Zn2AlAsO6 (space group C2/c), holes
functional: r2SCAN + spin-orbit coupling
(S²σ/τ)_max at T = 300 K: 27 ×10¹⁰ W/(m K² s)
(S²σ/τ)_max at T = 600 K: 32 ×10¹⁰ W/(m K² s)
(S²σ/τ)_max at T = 900 K: 32 ×10¹⁰ W/(m K² s)

SrHf0.5Ti0.5O3/LaScO3 heterojunction grown on SrHf0.5Ti0.5O3(001)
functional: a dielectric-dependent hybrid + spin-orbit coupling
remark: this method failed a lab check: barrier for electrons
conduction-band offset (LaScO3 minus SrHf0.5Ti0.5O3): 1.66 eV

Si2.222Te0.778N4 (space group P1), random alloy
functional: r2SCAN
remark: The cell didn't keep the structure that is given, since its atoms moved up to 2.0 Å from their sites and the atoms of one kind of site moved 0.86 Å together, so its values are those of a distorted form
energy of mixing: 146.3 meV atom⁻¹
Ω (regular solution model): 1.778 eV per shared site
theoretical density: 4.27 g/cc
volume in excess of the Vegard's law prediction: 1.2 %

CuPd2Pt3 (space group P-3m1)
functional: r2SCAN
unit-cell parameter a: 2.745 Å
lattice parameter c: 13.45 Å
theoretical density: 16.29 g/cc
average nearest-neighbor distance: 2.687 Å
shortest interatomic distance: 2.628 Å